DFT results

BaLaPt₈B₂ (barium lanthanum platinum boride) in P6/mmm was studied in r2SCAN meta-GGA, where its L* equals 79, its a* coordinate in CIELAB color space equals 2, its CIELAB b* equals 4 and its CIELAB chroma C* equals 4.
BaRhGe₃ (barium rhodium germanide) in I4mm was studied in r2SCAN meta-GGA, where its L* equals 72, its a* coordinate in CIELAB color space equals 12 and its CIELAB chroma C* equals 12.
Within r2SCAN meta-GGA, Y2ScCu4Si4 in Immm is found to have a L* of 75, an a* coordinate in CIELAB color space of 2, a CIELAB b* of 0.00 and a CIELAB chroma C* of 2.
Within r2SCAN meta-GGA, FeNiGaAl intermetallic in Pmmm is found to have a L* of 78, an a* coordinate in CIELAB color space of 4, a CIELAB b* of 8 and a CIELAB chroma C* of 9.
Within r2SCAN meta-GGA, TbIr₂Ge₂ (terbium iridium germanide) in P4/nmm is found to have a L* of 76, an a* coordinate in CIELAB color space of 0.00, a CIELAB b* of 6 and a CIELAB chroma C* of 6.
Zr₅RhSb₃ (zirconium rhodium antimonide) in P6₃/mcm was studied in r2SCAN meta-GGA, where its L* equals 77, its a* coordinate in CIELAB color space equals 0.00, its CIELAB b* equals 6 and its CIELAB chroma C* equals 6.
Ac₂Al₃Si (actinium aluminum silicide) in Pmm2 was studied in r2SCAN meta-GGA, where its L* equals 75, its a* coordinate in CIELAB color space equals 3, its CIELAB b* equals 0.00 and its CIELAB chroma C* equals 3.
Ba2Au3Sn in Pmm2 was studied in r2SCAN meta-GGA, where its L* equals 71, its a* coordinate in CIELAB color space equals 5, its CIELAB b* equals -5 and its CIELAB chroma C* equals 7.
Within r2SCAN meta-GGA, Y₂Ir₂Al₃ intermetallic in C2/m is found to have a L* of 74, an a* coordinate in CIELAB color space of 3, a CIELAB b* of 5 and a CIELAB chroma C* of 6.
Within r2SCAN meta-GGA, LaMg12 in I4/mmm is found to have a L* of 90, an a* coordinate in CIELAB color space of 3, a CIELAB b* of 0.00 and a CIELAB chroma C* of 3.
Within r2SCAN meta-GGA, La₂AlSi₂ (lanthanum aluminum silicide) in P4/mbm is found to have a L* of 80, an a* coordinate in CIELAB color space of -2, a CIELAB b* of 3 and a CIELAB chroma C* of 3.
scandium monosilicide in Cmcm was studied in r2SCAN meta-GGA, where its L* equals 72, its a* coordinate in CIELAB color space equals -2, its CIELAB b* equals -1 and its CIELAB chroma C* equals 2.
Within r2SCAN+rVV10, Ta2PtTe6 in C2/m is found to have a L* of 66, an a* coordinate in CIELAB color space of 2, a CIELAB b* of 0.00 and a CIELAB chroma C* of 2.
Within r2SCAN+rVV10, Ag2Te3 in R-3m is found to have a L* of 91, an a* coordinate in CIELAB color space of -3, a CIELAB b* of 6 and a CIELAB chroma C* of 6.
Within r2SCAN meta-GGA, Pd2AuIn2 in Cmc21 is found to have a L* of 79, an a* coordinate in CIELAB color space of 5, a CIELAB b* of 3 and a CIELAB chroma C* of 6.
Within r2SCAN meta-GGA, Ti₃GaN (titanium gallium nitride) in Pm3̄m is found to have a L* of 78, an a* coordinate in CIELAB color space of -4, a CIELAB b* of -4 and a CIELAB chroma C* of 6.
Li₄RhPdCd₂ intermetallic in P4̄m2 was studied in r2SCAN meta-GGA, where its L* equals 83, its a* coordinate in CIELAB color space equals 1, its CIELAB b* equals 2 and its CIELAB chroma C* equals 3.
Y₂ScZrAs₄ (yttrium scandium zirconium arsenide) in P2/m was studied in r2SCAN meta-GGA, where its L* equals 69, its a* coordinate in CIELAB color space equals -2, its CIELAB b* equals -1 and its CIELAB chroma C* equals 3.
LaScAl₄ intermetallic in R3̄m was studied in r2SCAN meta-GGA, where its L* equals 82, its a* coordinate in CIELAB color space equals 1, its CIELAB b* equals 4 and its CIELAB chroma C* equals 4.
Within r2SCAN meta-GGA, Fe7Zn in Fm-3m is found to have a L* of 81, an a* coordinate in CIELAB color space of -1, a CIELAB b* of 6 and a CIELAB chroma C* of 6.
Within r2SCAN meta-GGA, V₆CoSi (vanadium cobalt silicide) in Pm3̄ is found to have a L* of 85, an a* coordinate in CIELAB color space of 0.00, a CIELAB b* of 4 and a CIELAB chroma C* of 4.
Within r2SCAN meta-GGA, La₂Rh₃Al₉ intermetallic in Cmcm is found to have a L* of 78, an a* coordinate in CIELAB color space of 0.00, a CIELAB b* of 0.00 and a CIELAB chroma C* of 0.00.
Au₂SiTe₃ in Imm2 was studied in r2SCAN+rVV10, where its L* equals 66, its a* coordinate in CIELAB color space equals 2, its CIELAB b* equals 0.00 and its CIELAB chroma C* equals 2.
La₂Ru₂Al intermetallic in Cmce was studied in r2SCAN meta-GGA, where its L* equals 79, its a* coordinate in CIELAB color space equals 0.00, its CIELAB b* equals 1 and its CIELAB chroma C* equals 1.
ZrAu₄In intermetallic in Cmmm was studied in r2SCAN meta-GGA, where its L* equals 79, its a* coordinate in CIELAB color space equals -3, its CIELAB b* equals 2 and its CIELAB chroma C* equals 4.
Nb₃AlC (niobium aluminum carbide) in Cmcm was studied in r2SCAN meta-GGA, where its L* equals 77, its a* coordinate in CIELAB color space equals 2, its CIELAB b* equals 1 and its CIELAB chroma C* equals 2.
Ta3Ru5 in Cmmm was studied in r2SCAN meta-GGA, where its L* equals 79, its a* coordinate in CIELAB color space equals -1, its CIELAB b* equals -3 and its CIELAB chroma C* equals 3.
Within r2SCAN meta-GGA, Ca₃Mg₇Rh₄ intermetallic in C2/m is found to have a L* of 83, an a* coordinate in CIELAB color space of 1, a CIELAB b* of 3 and a CIELAB chroma C* of 3.
NbNi2Se3 in P21/m was studied in r2SCAN+rVV10, where its L* equals 69, its a* coordinate in CIELAB color space equals -1, its CIELAB b* equals -3 and its CIELAB chroma C* equals 3.
Within r2SCAN meta-GGA, Y₂Rh₃CuGe₄ (yttrium rhodium copper germanide) in P4̄m2 is found to have a L* of 74, an a* coordinate in CIELAB color space of 6, a CIELAB b* of 8 and a CIELAB chroma C* of 10.
Y₅PdAu₄ intermetallic in P4/mmm was studied in r2SCAN meta-GGA, where its L* equals 67, its a* coordinate in CIELAB color space equals 16, its CIELAB b* equals 9 and its CIELAB chroma C* equals 18.
MnCoPdAl intermetallic in F4̄3m was studied in r2SCAN meta-GGA, where its L* equals 78, its a* coordinate in CIELAB color space equals -4, its CIELAB b* equals 7 and its CIELAB chroma C* equals 8.